Compound; Space group; Theory; Maximum plasma frequency [eV]; ωp,max/ωp,mid
La5B2N6; C2/m; r2SCAN+rVV10; 2.64; 1.5